DFT results

With r2SCAN+rVV10, we obtain for orthorhombic PO$_2$F (phosphorus dioxide fluoride) (P2$_1$2$_1$2$_1$, no. 19) a volume of the conventional unit cell (Z = 4) of 194.2 Å³ and a volume per atom of 12.14 Å³.

With HSE06 hybrid DFT, we obtain for hexagonal Hf$_2$Zr$_3$TiN$_6$ (P$\bar{6}$2m, no. 189) a cell volume V (12 atoms) of 136.6 Å³.

Calculations on RbK7O4 (Imm2) with r2SCAN meta-GGA yield a unit cell volume of 630.3 Å³, a number of formula units Z of 2 and a volume per atom of 26.26 Å³.

Calculations on CuPt-ordered In$_{0.5}$Ga$_{0.5}$Sb (R3m, no. 160) with r2SCAN meta-GGA yield a unit cell volume (hexagonal axes) of 384.8 Å³ and a number of atoms in the cell of 12.

Calculations on tetragonal TiWRh$_2$ (P4/mmm, no. 123) with CHGNet 0.3.0 (machine-learned potential) yield a conventional cell volume of 60.14 Å³ and a number of formula units Z of 1.

With PBE+D3(BJ), we obtain for monoclinic Bi$_4$Sb$_2$Te$_9$ (C2/m, no. 12) a volume of the unit cell (30 atoms) of 989.3 Å³.

Calculations on rhombohedral VMo$_4$ (R$\bar{3}$m, no. 166) with SevenNet-0 (machine-learned potential) yield a cell volume V (hexagonal axes) of 230.9 Å³, a number of atoms in the cell of 15 and a volume per atom of 15.39 Å³.

With PET-OMAD-S (machine-learned potential), we obtain for tetragonal K$_2$LiScI$_2$Br$_4$ (I4/m, no. 87) a cell volume of 617.1 Å³ and a number of formula units Z of 2.

With PET-OMAD-S (machine-learned potential), we obtain for rhombohedral KGeH$_3$ (germylpotassium) (R3m, no. 160) a cell volume V (hexagonal axes) of 250.2 Å³ and a number of atoms in the cell of 15.

With r2SCAN+rVV10, we obtain for tetragonal K$_2$MoCl$_4$ (I4/mmm, no. 139) a conventional cell volume of 784.3 Å³ and a number of formula units Z of 4.

Calculations on fluorite-type LuH2 (Fm-3m) with r2SCAN meta-GGA yield a cell volume (12 atoms) of 124.5 Å³.

With CHGNet 0.3.0 (machine-learned potential), we obtain for tetragonal SiTi (I$\bar{4}$m2, no. 119) a unit cell volume of 64.82 Å³, a number of atoms in the cell of 4 and a volume per atom of 16.20 Å³.

With r2SCAN+SOC, we obtain for hexagonal SrAgSn (P$\bar{6}$2m, no. 189) a unit cell volume (Z = 3) of 241.5 Å³ and a volume per atom of 26.84 Å³.

Calculations on hexagonal Sc$_2$Fe$_3$Si (P6$_3$/mmc, no. 194) with r2SCAN meta-GGA yield a volume of the unit cell (Z = 2) of 173.9 Å³.

With r2SCAN meta-GGA, we obtain for hexagonal Ni$_3$Rh$_3$GeAs$_3$ (P$\bar{6}$m2, no. 187) a volume of the unit cell of 151.2 Å³ and a number of formula units Z of 1.

With HSEsol, we obtain for monoclinic Na$_3$Mo$_3$Sb$_2$As (P2$_1$/m, no. 11) a unit cell volume (18 atoms) of 401.0 Å³.

With vdW-DF-cx, we obtain for chalcopyrite zinc germanium diarsenide a unit-cell volume of 359.8 Å³, a number of formula units Z of 4 and a volume per atom of 22.49 Å³.

Calculations on monoclinic C$_{10}$H$_{10}$Br$_2$N$_2$Pd (C2/m, no. 12) with r2SCAN+rVV10 yield a unit cell volume (50 atoms) of 585.4 Å³.

Calculations on KBi2 (Fd-3m) with PBE+D3(BJ) yield a unit cell volume of 847.9 Å³ and a number of formula units Z of 8.

With rev-vdW-DF2, we obtain for orthorhombic GaSbTe (Pnma, no. 62) a conventional cell volume of 363.1 Å³ and a number of atoms in the cell of 12.

Calculations on cubic Cr$_4$RhPt (F$\bar{4}$3m, no. 216) with r2SCAN meta-GGA yield a conventional cell volume (Z = 4) of 294.8 Å³ and a volume per atom of 12.28 Å³.

Calculations on trigonal Pd$_4$CuIn (P3m1, no. 156) with DFT (PBEsol) yield a unit-cell volume (6 atoms) of 90.94 Å³.

With r2SCAN meta-GGA, we obtain for BaLaTe2 (R-3m) a cell volume (hexagonal axes) of 460.2 Å³ and a number of formula units Z of 3.

With DFT-LDA, we obtain for rhombohedral Ga$_2$SeS (R3m, no. 160) a unit cell volume (hexagonal axes) of 262.6 Å³, a number of formula units Z of 3 and a volume per atom of 21.88 Å³.

Calculations on monoclinic Ca$_2$Ta$_2$O$_7$ (calcium pyrotantalate) (P2$_1$/c, no. 14) with r2SCAN meta-GGA yield a volume of the conventional unit cell (Z = 4) of 640.6 Å³.

With r2SCAN meta-GGA, we obtain for tetragonal Ba$_2$TaO$_4$ (I4/mmm, no. 139) a unit cell volume of 224.5 Å³, a number of atoms in the cell of 14 and a volume per atom of 16.04 Å³.

With B1WC, we obtain for orthorhombic Ag$_2$Te (disilver telluride) (Cmcm, no. 63) a unit cell volume (12 atoms) of 304.1 Å³.

With SevenNet-l3i5 (machine-learned potential), we obtain for tetragonal VCr$_2$Mn$_3$ (P4/mmm, no. 123) a unit-cell volume (6 atoms) of 71.01 Å³.

Calculations on triclinic C$_4$Cl$_4$S$_3$ (P$\bar{1}$, no. 2) with MACE-MPA-0+D3(BJ) (machine-learned potential) (remark: doubtful: it relaxed to a cell whose proportions differ from the given one's by over 8%) yield a unit cell volume (Z = 2) of 492.3 Å³.

Calculations on NiZrS2 (C2/m) with r2SCAN meta-GGA yield a volume of the unit cell (16 atoms) of 272.5 Å³.

With HSE06+D3, we obtain for monoclinic NaLiCdSnS$_4$ (P2/m, no. 10) a cell volume V of 300.0 Å³ and a number of formula units Z of 2.

With r2SCAN meta-GGA, we obtain for rhombohedral Hf$_5$Hg$_3$N$_3$ (R3m, no. 160) a unit cell volume (hexagonal axes, Z = 3) of 529.3 Å³.